DFT results

| Crystal | Space group | Theory | Remark | Result |
|---|---|---|---|---|
| Ca3Rh3Ge8 | C2/m | r²SCAN | - | conventional cell volume (28 atoms) 520.8 Å³; volume per atom 18.60 Å³ |
| Mn6ZnSnN2 | P4/mmm | r²SCAN | doubtful | conventional cell volume (10 atoms) 130.6 Å³; volume per atom 13.06 Å³ |
| KLiPb2Cl6 | P4/mmm | PET-MAD-S 1.6 (machine-learned potential) | - | conventional cell volume 358.8 Å³; number of formula units Z 1 |
| In4GeSb2S | Fmm2 | r2SCAN+D3(BJ)-ATM | - | conventional cell volume (32 atoms) 994.9 Å³ |